Calculated properties

Within PET-OMat-S (machine-learned potential), monoclinic CoPd$_{4}$Pt$_{4}$ (Cm) is found to have a unit cell volume (18 atoms) of 270.3 Å³ and a volume per atom of 15.02 Å³.
Within rVV10, tetragonal Ti$_{4}$MoCo$_{3}$ (P4/mmm) is found to have a unit cell volume of 111.8 Å³ and a number of formula units Z of 1.